Calculated properties

formula & symmetry & method & result \\
\hline
Mg$_3$Ba & No. 47 & r2SCAN & unit-cell volume 122.0 Å³; number of formula units Z 1 \\
Tc$_6$Ba$_4$O$_{19}$ & No. 197 & r2SCAN & unit cell volume 823.6 Å³; number of formula units Z 2 \\
InSb-I & - & PBE & unit-cell volume 291.2 Å³; number of formula units Z 4; volume per atom 36.39 Å³ \\
Au$_2$S & No. 224 & PET-OMat-S (machine-learned potential) & volume of the unit cell 150.1 Å³; number of atoms in the cell 6 \\
CsCl-type RuSi & Pm-3m & r²SCAN+rVV10 & unit-cell volume 24.60 Å³; number of formula units Z 1; volume per atom 12.30 Å³ \\
Ni$_2$PtPd & No. 25 & EAM (force field) & unit cell volume 50.94 Å³; number of atoms in the cell 4; volume per atom 12.74 Å³ \\
RhFe$_3$ & No. 225 & revTPSS & conventional cell volume (Z = 4) 195.5 Å³ \\
BeZn2O3 & Imm2 & SCAN+rVV10 & unit cell volume (12 atoms) 118.1 Å³; volume per atom 9.842 Å³ \\